Ho3O3(AsO4) (space group C2/m, #12) by DFT-r2SCAN → cell volume V 1835 Å³, number of formula units Z 12
Cd2SnSiP4 (space group I-4) by r2SCAN+rVV10 → cell volume 369.3 Å³, number of atoms in the cell 16
C22H18N2O2S4 (space group P2_1/c, #14) by rVV10 → unit cell volume 1040 Å³, number of atoms in the cell 96, volume per atom 10.84 Å³
rhombohedral nickel carbide by SG4 → volume of the unit cell (hexagonal axes) 228.0 Å³, number of formula units Z 6
CuGaMoO5 (space group P-1) by DFT-r2SCAN → unit cell volume 747.5 Å³, number of formula units Z 8, volume per atom 11.68 Å³
Sr2MgMoO6 (space group Fm-3m) by r2SCAN+D3(BJ) → cell volume V 487.2 Å³, number of atoms in the cell 40, volume per atom 12.18 Å³
KSr2RuO5 (space group Immm, #71) by DFT-PBEsol (remark: not the ground state) → cell volume V (Z = 2) 266.4 Å³
B1 scandium monosulfide by MACE-MPA-0 (machine-learned potential) → unit-cell volume (8 atoms) 140.9 Å³
ordered CoGeS0.5Te1.5 (space group R3m, #160) by DFT-PBEsol → unit cell volume (hexagonal axes) 495.2 Å³, number of atoms in the cell 24, volume per atom 20.63 Å³
SrLuF5 (space group C2/c, #15) by DFT-HSE06 → unit-cell volume 378.7 Å³, number of formula units Z 4
SrMg2As2 (space group P-3m1, #164) by DFT-HSE06 → unit cell volume 125.2 Å³, number of atoms in the cell 5
Hf2ZrCrN2 (space group Amm2, #38) by PET-OMat-S (machine-learned potential) → unit-cell volume (Z = 2) 171.1 Å³